Calculated properties

When IrAl3 [P63/mmc] is calculated with r²SCAN, the volume of the unit cell is 122.3 Å³ and the number of atoms in the cell is 8.